Simulation summary

| formula | symmetry | theory | result |
|---|---|---|---|
| Ag<sub>2</sub>AuBi | P4/mmm, tetragonal | DFT (r2SCAN) | Drude plasma energy ħΩ_p 7.46 eV; r.m.s. Fermi speed 12.1 ×10⁵ m/s; ρ<sub>0λ</sub> product 11.0 ×10⁻¹⁶ Ω m²; smallest intraband plasma frequency 6.95 eV; ω<sub>p</sub>,max 7.71 eV; electrical resistivity times electron mean free path (ρ·λ) for transport along the best axis 10.5 ×10⁻¹⁶ Ω m² |
| Ba<sub>2</sub>LaS<sub>3</sub> | C2/m, monoclinic | r2SCAN+rVV10 | Drude plasma energy ħΩ_p 3.28 eV; r.m.s. Fermi speed 6.28 ×10⁵ m/s; ρ<sub>0λ</sub> product 29.2 ×10⁻¹⁶ Ω m²; smallest intraband plasma frequency 3.08 eV; ω<sub>p</sub>,max 3.40 eV; electrical resistivity times electron mean free path (ρ·λ) for transport along the best axis 27.3 ×10⁻¹⁶ Ω m² |
| Ca<sub>3</sub>Au<sub>2</sub>Al<sub>4</sub> | C2/m, monoclinic | DFT (r2SCAN) | Drude plasma energy ħΩ_p 3.71 eV; r.m.s. Fermi speed 4.98 ×10⁵ m/s; ρ<sub>0λ</sub> product 19.4 ×10⁻¹⁶ Ω m²; smallest intraband plasma frequency 2.89 eV; ω<sub>p</sub>,max 4.67 eV; electrical resistivity times electron mean free path (ρ·λ) for transport along the best axis 12.9 ×10⁻¹⁶ Ω m² |
| BaZn<sub>2</sub>AlSn | I4mm, tetragonal | DFT (r2SCAN) | Drude plasma energy ħΩ_p 4.48 eV; r.m.s. Fermi speed 7.44 ×10⁵ m/s; ρ<sub>0λ</sub> product 19.0 ×10⁻¹⁶ Ω m²; smallest intraband plasma frequency 4.14 eV; ω<sub>p</sub>,max 4.65 eV; electrical resistivity times electron mean free path (ρ·λ) for transport along the best axis 18.4 ×10⁻¹⁶ Ω m² |
| monoclinic iron monogermanide | - | DFT (r2SCAN) | Drude plasma energy ħΩ_p 4.48 eV; r.m.s. Fermi speed 4.96 ×10⁵ m/s; ρ<sub>0λ</sub> product 13.5 ×10⁻¹⁶ Ω m²; smallest intraband plasma frequency 3.10 eV; ω<sub>p</sub>,max 5.77 eV; electrical resistivity times electron mean free path (ρ·λ) for transport along the best axis 8.59 ×10⁻¹⁶ Ω m² |
| Fe<sub>2</sub>ZrAl | Fm-3m, cubic | DFT (r2SCAN) | Drude plasma energy ħΩ_p 3.01 eV; r.m.s. Fermi speed 2.26 ×10⁵ m/s; ρ<sub>0λ</sub> product 13.1 ×10⁻¹⁶ Ω m² |
| Sc<sub>2</sub>Ir<sub>5</sub>P<sub>2</sub> | P4/mmm, tetragonal | DFT (r2SCAN) | Drude plasma energy ħΩ_p 3.37 eV; r.m.s. Fermi speed 4.57 ×10⁵ m/s; ρ<sub>0λ</sub> product 20.6 ×10⁻¹⁶ Ω m²; smallest intraband plasma frequency 2.90 eV; ω<sub>p</sub>,max 3.58 eV; electrical resistivity times electron mean free path (ρ·λ) for transport along the best axis 17.9 ×10⁻¹⁶ Ω m² |
| Mg4Rh2In3 | C2/m | DFT (r2SCAN) | Drude plasma energy ħΩ_p 4.83 eV; r.m.s. Fermi speed 6.28 ×10⁵ m/s; ρ<sub>0λ</sub> product 14.3 ×10⁻¹⁶ Ω m²; smallest intraband plasma frequency 4.09 eV; ω<sub>p</sub>,max 5.85 eV; electrical resistivity times electron mean free path (ρ·λ) for transport along the best axis 10.4 ×10⁻¹⁶ Ω m² |
| Mg<sub>2</sub>Ni<sub>2</sub>In<sub>3</sub> | C2/m, monoclinic | DFT (r2SCAN) | Drude plasma energy ħΩ_p 5.05 eV; r.m.s. Fermi speed 7.76 ×10⁵ m/s; ρ<sub>0λ</sub> product 15.8 ×10⁻¹⁶ Ω m²; smallest intraband plasma frequency 3.91 eV; ω<sub>p</sub>,max 6.23 eV; electrical resistivity times electron mean free path (ρ·λ) for transport along the best axis 11.0 ×10⁻¹⁶ Ω m² |
| CaYIn<sub>2</sub> | P4/mmm, tetragonal | DFT (r2SCAN) | Drude plasma energy ħΩ_p 4.68 eV; r.m.s. Fermi speed 7.19 ×10⁵ m/s; ρ<sub>0λ</sub> product 17.0 ×10⁻¹⁶ Ω m²; smallest intraband plasma frequency 4.66 eV; ω<sub>p</sub>,max 4.72 eV; electrical resistivity times electron mean free path (ρ·λ) for transport along the best axis 16.7 ×10⁻¹⁶ Ω m² |
| Ag<sub>2</sub>AuSn<sub>2</sub> | P-1, triclinic | DFT (r2SCAN) | Drude plasma energy ħΩ_p 6.29 eV; r.m.s. Fermi speed 10.4 ×10⁵ m/s; ρ<sub>0λ</sub> product 13.5 ×10⁻¹⁶ Ω m²; smallest intraband plasma frequency 5.36 eV; ω<sub>p</sub>,max 6.81 eV; electrical resistivity times electron mean free path (ρ·λ) for transport along the best axis 11.5 ×10⁻¹⁶ Ω m² |
| La<sub>4</sub>PdSi<sub>3</sub> | Pmm2, orthorhombic | DFT (r2SCAN) | Drude plasma energy ħΩ_p 2.19 eV; r.m.s. Fermi speed 2.80 ×10⁵ m/s; ρ<sub>0λ</sub> product 31.1 ×10⁻¹⁶ Ω m²; smallest intraband plasma frequency 1.38 eV; ω<sub>p</sub>,max 2.98 eV; electrical resistivity times electron mean free path (ρ·λ) for transport along the best axis 18.4 ×10⁻¹⁶ Ω m² |